Computed values

According to DFT-r2SCAN, dirhodium trisulfide (space group R-3c) has an energy above hull (E<sub>hull</sub>) of 0.0 meV/atom, an energy of cohesion of 4.58 eV per atom and a calculated density of 6.14 g cm⁻³. Measurements on Rh2S3 (Pbcn) find a cohesive energy of 4.61 eV per atom and a density of 6.4 g/cm³ (298 K). According to DFT-r2SCAN, La<sub>2</sub>Co<sub>2</sub>Zn<sub>3</sub> (space group C2/m) has a La-site V<sub>zz</sub> of 10.3 ×10²¹ V/m², a η of the EFG at La of 0.35, an unsigned quadrupole coupling constant (QCC) of La of 51.3 MHz, a highest NQR transition frequency for La of 10.8 MHz, a Co-site V<sub>zz</sub> of -2.20 ×10²¹ V/m² and a η of the EFG at Co of 0.33. According to DFT-r2SCAN, MoReOs<sub>6</sub> (space group P-6m2) has a net magnetization of 0.00 μB/atom. According to DFT-r2SCAN, La<sub>3</sub>(BO<sub>3</sub>)S<sub>3</sub> (space group P-1) has a 44 component of the elastic stiffness tensor in Voigt notation of 39.1 GPa, a 55 component of the elastic stiffness tensor in Voigt notation of 42.7 GPa, a 66 component of the elastic stiffness tensor in Voigt notation of 38.4 GPa, a 14 component of the elastic stiffness tensor in Voigt notation of -3.5 GPa, a 15 component of the elastic stiffness tensor in Voigt notation of 10.0 GPa and a 16 component of the elastic stiffness tensor in Voigt notation of 2.1 GPa. According to DFT-HSE06, CsCo2RhCl8 (space group R-3) has a computed E<sub>g</sub>^dir of 3.08 eV. At the r2SCAN+rVV10 level, La4PS3 (space group Pm-3m) shows an ε<sub>2</sub>^inter(0.5 eV) of 9.3, an ε<sub>2</sub>^inter(0.75 eV) of 2.1, an ε<sub>2</sub>^inter(1 eV) of 1.3, an ε<sub>2</sub>^inter(1.25 eV) of 1.2, an ε<sub>2</sub>^inter(1.5 eV) of 0.99 and an ε<sub>2</sub>^inter(2 eV) of 1.6. According to DFT-HSE06, K<sub>2</sub>AlInSb<sub>2</sub> (space group Cm) (superlattice period 3 + 3) has a mean separation ⟨d⟩ between indium and its 4 closest neighbors of 2.910 Å and a mean separation ⟨d⟩ between aluminum and its 4 closest neighbors of 2.776 Å. According to r2SCAN+rVV10, NbRuTe<sub>4</sub> (space group Pmn2<sub>1</sub>) has a resistivity–mean free path product along the worst axis of 129 ×10⁻¹⁶ Ω m². At the r2SCAN+U level, monoclinic CoFeGe2O6 (space group C2/c) (at T = 600 K) shows a cubic anharmonic force as a percentage of the harmonic force at classical thermal displacements of 22, a percent 4-phonon contribution to τ⁻¹ of heat-carrying phonons of 9 and a tunnelling contribution as a percentage of thermal conductivity of 16. At the DFT-r2SCAN level, TiNb<sub>3</sub>Fe<sub>8</sub> (space group R3m) shows a volume per atom of 13.6 Å^3/atom. At the r2SCAN+U level, Mn<sub>15</sub>O<sub>16</sub> (space group I4<sub>1</sub>/amd) shows a computed band gap of 0.77 eV. At the DFT-HSE06 level, Ga<sub>2</sub>Se<sub>5</sub> (space group C2/m) shows a computed band gap of 1.86 eV. According to DFT (LDA), V<sub>3</sub>NbCo<sub>2</sub> (space group P4/mmm) (remark: doubtful) has a volume per atom of 12.4 Å^3/atom. According to DFT-r2SCAN, GdMnSi (space group P4/nmm) has an unscreened free-carrier plasma energy ħω_p of 1.50 eV, a lowest principal unscreened plasma frequency of 1.45 eV, an energy of the lowest plasmon mode of 15.32 eV, an absorptance averaged over the solar spectrum in the opaque limit of 52 %, a fraction of daylight transmitted by a 10-nm-thick film of 27 % and a spectral extent of optical hyperbolicity of 0.00 eV. At the DFT-PBEsol level, nickel cyanamide (space group R-3m) (biaxial ε<sub>∥</sub> = -3%, (0001) plane) shows a net magnetization of 0.00 μB/atom. At the r2SCAN+rVV10 level, CsAgZnI4 (space group P21/m) shows a NN Zn–I separation of 2.59 Å, a NN Ag–I separation of 2.77 Å and a NN Cs–I separation of 3.79 Å. According to DFT-r2SCAN, LaSe2F (space group C2/m) has a calculated density of 5.72 g cm⁻³. According to DFT-r2SCAN, BaAg<sub>2</sub>Ga<sub>2</sub> (space group P4/nmm) has a Ga 4p orbital occupancy per atom of 2.5 and an occupied Ga 4p band centre relative to E<sub>F</sub> of -2.19 eV. According to DFT-r2SCAN, MnFeRhGa (space group P-4m2) has a volume magnetization μ<sub>0M</sub> of 0.48 T and a spin polarization P at the Fermi energy of -59 %. At the DFT-PBEsol level, CaO3 (space group Aea2) (+1.5% biaxial strain in the (001) plane) shows a volume per atom of 12.1 Å^3/atom. At the HSE06+SOC level, electrons in the conduction band of MoO<sub>2</sub>Cl<sub>2</sub>·H<sub>2</sub>O (space group Pmn2<sub>1</sub>) shows a maximum PF/τ at 300 K of 22 ×10¹⁰ W/(m K² s), a maximum PF/τ at 600 K of 34 ×10¹⁰ W/(m K² s) and a maximum PF/τ at 900 K of 42 ×10¹⁰ W/(m K² s). At the DFT-r2SCAN level, Y2ZnIn3 (space group P63/mmc) shows a ΔH<sub>f</sub> of -0.54 eV per atom. At the DFT-r2SCAN level, Mg<sub>3</sub>Sn(CO<sub>3</sub>)<sub>4</sub> (space group R32) shows a ⟨ε<sub>∞</sub>⟩ of 3.09. At the r2SCAN+D3(BJ) level, Na<sub>2</sub>PtI<sub>4</sub>Br<sub>2</sub> (space group P-1) shows a calculated density of 5.119 g cm⁻³, a mean nearest-neighbour distance of 2.691 Å, a cell parameter a of 7.333 Å, a b of 7.392 Å, a lattice constant c of 7.545 Å and an average I nearest-neighbor distance of 2.696 Å.